DFT (r2SCAN) predicts that LiSbP2O7 [P2_1] has a conventional cell volume of 311.7 Å³ and a number of atoms in the cell of 22.

PET-OMat-S (machine-learned potential) predicts that B2 TiPt [Pm-3m] has a conventional cell volume of 32.05 Å³ and a number of atoms in the cell of 2.

r2SCAN+rVV10 predicts that CdBe3Se4 [Pna21] has a volume of the unit cell (64 atoms) of 1240 Å³.

PBE+D3(BJ) predicts that TiSnS4 [P3m1] has a cell volume of 123.8 Å³, a number of formula units Z of 1 and a volume per atom of 20.64 Å³.

DFT (r2SCAN) gives Mg2Cd3S2Te3 [R3m] a cell volume V (hexagonal axes) of 909.5 Å³ and a number of atoms in the cell of 30.

DFT-LDA gives VPtSi [Pnma] (remark: not the ground state; doubtful) a unit cell volume of 162.5 Å³, a number of atoms in the cell of 12 and a volume per atom of 13.54 Å³.

MACE-MPA-0 (machine-learned potential) predicts that Co3Pt3Al2 [Fmmm] has a unit cell volume (32 atoms) of 431.4 Å³ and a volume per atom of 13.48 Å³.

rigid-ion Morse (force field) predicts that Zn2SnSiO6 [R3] has a volume of the conventional unit cell (hexagonal axes) of 303.8 Å³ and a number of formula units Z of 3.

r2SCAN+rVV10 predicts that InGa2S4 [P1] has a volume of the conventional unit cell (14 atoms) of 329.4 Å³.

DFT (r2SCAN) gives PbHfO4 [Cmmm] a unit cell volume (Z = 2) of 159.6 Å³.

WC gives cubic GeTe [Fm-3m] a conventional cell volume (Z = 4) of 205.4 Å³ and a volume per atom of 25.67 Å³.

optB86b-vdW predicts that HSi2O3Cl [P1] has a unit cell volume of 118.4 Å³ and a number of formula units Z of 1.

MS2 gives Na2ScO6Br [R-3] a cell volume V (hexagonal axes, 30 atoms) of 329.7 Å³.

hybrid DFT (HSE06) predicts that chalcopyrite CdSiAs2 [I-42d] has a unit cell volume of 383.5 Å³ and a number of formula units Z of 4.

SevenNet-0 (machine-learned potential) predicts that Rb3KC4O4 [Amm2] has a unit cell volume (24 atoms) of 534.0 Å³.

SevenNet-0 (machine-learned potential) gives CaZrO3 [P4mm] a cell volume (Z = 1) of 74.63 Å³.

DFT (r2SCAN) gives MgAg2Au [F-43m] a volume of the conventional unit cell (Z = 4) of 279.2 Å³.

PET-MAD-S 1.6 (machine-learned potential) predicts that FrLiHgSe2 [I-4m2] has a volume of the unit cell of 302.9 Å³ and a number of atoms in the cell of 10.

MACE-MPA-0 (machine-learned potential) predicts that LaV2Si2C [P4/mmm] has a cell volume V of 93.49 Å³ and a number of atoms in the cell of 6.

PBE+D3 gives BiInSe3 [P2_1/m] a cell volume of 274.9 Å³ and a number of formula units Z of 2.

DFT (r2SCAN) gives La2PdIrAl4 [Amm2] a unit cell volume of 340.3 Å³ and a number of formula units Z of 2.

DFT (r2SCAN) predicts that Mg4Cu2In3 [C2/m] has a cell volume V (Z = 2) of 360.5 Å³.

PET-MAD-S 1.6 (machine-learned potential) gives otavite (CdCO3) a cell volume V (hexagonal axes, 30 atoms) of 344.7 Å³.

DFT-LDA predicts that Cd3Ga3Bi3SeS2 [Cm] has a cell volume (24 atoms) of 668.7 Å³.